Crystal; Symmetry; Theory; Remark; Result
LaTc₂Si₂B; P4/mmm, No. 123; r²SCAN; -; "unit-cell volume 96.78 Å³; number of atoms in the cell 6; volume per atom 16.13 Å³"
Mg₃CdO₄; Pmmm, No. 47; GGA-PBEsol; -; "unit-cell volume 83.45 Å³; number of formula units Z 1"
Cs₂HgSn; I4̄c2, No. 120; r²SCAN; -; "unit-cell volume 3006 Å³; number of formula units Z 16; volume per atom 46.97 Å³"
GeSi₇C₈; Cm, No. 8; r²SCAN; -; "unit-cell volume 336.5 Å³; number of formula units Z 2"
InGaAlAs₃; P3m1, No. 156; GGA-PBE; -; unit-cell volume (6 atoms) 153.4 Å³
Al₅O₃N₃; Pmm2, No. 25; r²SCAN; -; unit-cell volume (11 atoms) 124.1 Å³
InB₂N₂P; P3m1, No. 156; DFT-LDA; -; "unit-cell volume 64.11 Å³; number of formula units Z 1; volume per atom 10.68 Å³"
FeBi₃O₇; C222₁, No. 20; rMS-RPBEl; not the ground state; unit-cell volume (Z = 4) 616.4 Å³
CdLa₂; Cmcm, No. 63; r²SCAN; -; "unit-cell volume 396.3 Å³; number of formula units Z 4"
HfSnTeS₃; Pm, No. 6; r2SCAN+D3(BJ); -; "unit-cell volume 154.6 Å³; number of atoms in the cell 6"
Ag8MnSb7S8; P1; r2SCAN+rVV10; -; "unit-cell volume 577.4 Å³; number of atoms in the cell 24; volume per atom 24.06 Å³"
ZrPt5P; P4/mmm; r²SCAN; -; "unit-cell volume (Z = 1) 111.4 Å³; volume per atom 15.91 Å³"